First-principles data

At the DFT-r2SCAN level, TaNi3 on 3C-SiC(001) shows a specific interfacial energy of 1.88 J/m2.